Crystal	Symmetry	Functional	Remark	Result
GaAlAs2	R3m	SevenNet-l3i5 (machine-learned potential)	-	conventional cell volume (hexagonal axes) 569.8 Å³; number of formula units Z 6
triclinic Ba8Ge3P8Sn	P1, No. 1	r2SCAN meta-GGA	-	unit cell volume 609.4 Å³; number of formula units Z 1
garnet-type Ge3O12Sr3Y2	-	r2SCAN meta-GGA	-	unit cell volume 2254 Å³; number of formula units Z 8
CoTiO3	R-3	r²SCAN+D4	-	unit cell volume (hexagonal axes) 303.9 Å³; number of atoms in the cell 30
monoclinic Ge5Se3Sn2Te4	Cm, No. 8	r2SCAN meta-GGA	-	volume of the conventional unit cell (Z = 2) 794.4 Å³
cubic CoMg6O8	Fm-3m, No. 225	r²SCAN+U	-	volume of the unit cell (Z = 4) 579.6 Å³; volume per atom 9.660 Å³
monoclinic LaS3Sb	P2_1/c, No. 14	r²SCAN+rVV10	-	cell volume V (20 atoms) 513.8 Å³
hexagonal KSbSn	P6_3mc, No. 186	r²SCAN+rVV10	-	volume of the unit cell (6 atoms) 215.6 Å³
cubic NaO6SbSrZr	F-43m, No. 216	r²SCAN+rVV10	-	unit cell volume 521.2 Å³; number of atoms in the cell 40
monoclinic Fe3MnNi3Pt	Cm, No. 8	SevenNet-0 (machine-learned potential)	not the ground state	unit-cell volume (16 atoms) 189.0 Å³
hexagonal CsLuO2	P6_3/mmc, No. 194	DFT-LDA	-	volume of the unit cell (Z = 2) 133.9 Å³
monoclinic CsNiS3Sc	P2_1/m, No. 11	r²SCAN+rVV10	-	unit-cell volume 296.6 Å³; number of atoms in the cell 12
cubic AgInMg	F-43m, No. 216	r2SCAN meta-GGA	-	conventional cell volume 273.7 Å³; number of atoms in the cell 12
rhombohedral FeMg2O6Ru	R3, No. 146	r²SCAN+U	-	conventional cell volume (hexagonal axes, 30 atoms) 307.2 Å³; volume per atom 10.24 Å³
tetragonal AlRuSc2	P4/mmm, No. 123	DFT (PBEsol)	-	unit cell volume 68.85 Å³; number of formula units Z 1; volume per atom 17.21 Å³
tetragonal HgTeTh	P4/nmm, No. 129	r²SCAN+rVV10	-	unit cell volume (Z = 2) 170.6 Å³
tetragonal Ga2Mn	P4/mmm, No. 123	r2SCAN meta-GGA	-	conventional cell volume (Z = 1) 48.81 Å³; volume per atom 16.27 Å³
orthorhombic GeO6Si2	C222, No. 21	SevenNet-l3i5+D3(BJ) (machine-learned potential)	-	unit cell volume 264.2 Å³; number of formula units Z 2
Cu3Cl4	I-42m	r2SCAN meta-GGA	-	cell volume V 294.8 Å³; number of formula units Z 2
tetragonal As4In2SiZn	I-4, No. 82	HSE06 hybrid DFT	-	unit-cell volume (Z = 2) 397.1 Å³; volume per atom 24.82 Å³
cubic InNiSc2	Fm-3m, No. 225	DFT (PBEsol)	-	cell volume V 297.9 Å³; number of atoms in the cell 16
orthorhombic Al4CoRh	Cmmm, No. 65	PET-OMat-S (machine-learned potential)	-	unit-cell volume 164.8 Å³; number of formula units Z 2
stannite Ag2CdSe4Sn	-	DFT (PBEsol)	-	volume of the conventional unit cell 435.1 Å³; number of formula units Z 2
Cu2CdGeS2Te2	Fmm2	HSE06 hybrid DFT	-	volume of the conventional unit cell 776.4 Å³; number of formula units Z 4
trigonal Au2GeLa2Sn	P3m1, No. 156	r2SCAN meta-GGA	-	cell volume 151.7 Å³; number of formula units Z 1
monoclinic AgMo2O8Tm	P2/c, No. 13	r2SCAN meta-GGA	-	unit cell volume (Z = 2) 298.3 Å³; volume per atom 12.43 Å³
Pb2CdSn2S5	R-3m	PET-OMAD-S (machine-learned potential)	-	cell volume (hexagonal axes, 30 atoms) 707.6 Å³
monoclinic Co2HO5P	Cc, No. 9	r2SCAN meta-GGA	-	unit-cell volume (36 atoms) 374.8 Å³
rhombohedral CaHgO2	R-3m, No. 166	r²SCAN+rVV10	-	volume of the unit cell (hexagonal axes, Z = 3) 203.5 Å³
trigonal HfNbO6W	P312, No. 149	DFT-LDA	-	unit-cell volume (9 atoms) 101.1 Å³; volume per atom 11.24 Å³
GaGe	I-4m2	r2SCAN meta-GGA	-	unit-cell volume (Z = 2) 73.78 Å³; volume per atom 18.44 Å³
monoclinic KP2SbSe6	P2_1, No. 4	r²SCAN+rVV10	-	unit cell volume (20 atoms) 549.0 Å³